Simulation summary

r²SCAN+rVV10 predicts that Lu4NH4 (space group R-3m, No. 166) has a calculated density of 10.16 g/cm3, an E_coh per atom of 4.56 eV per atom and a total density of states (TDOS) at EF of 0.294 per eV per atom. r2SCAN meta-GGA predicts that Sc3Ga5O12 (space group Pm) has a highest hole effective mass in any crystal direction of 29.13 m0, an energy separation between the highest and second-highest valence bands at the VBM k-point of 0.20 eV, a smallest splitting between the lowest and next conduction bands near the conduction band minimum of 0.75 eV, a minimum splitting between the top two valence bands near the VBM of 0.04 eV, a magnitude of the exchange splitting of the conduction band edge of 0.00 eV and an absolute VBM offset between spin channels of 0.00 eV.